Computed values

[r²SCAN+rVV10] amorphous Si67La20Zr13 oxynitride with 35% N (remark: a learned potential made the glass): Cahill-Pohl minimum thermal conductivity at 300 K = 1.1 W/(m K), Cahill-Pohl minimum thermal conductivity at high temperature = 1.2 W/(m K), longitudinal speed of sound = 5.90 km/s, transverse speed of sound = 3.19 km/s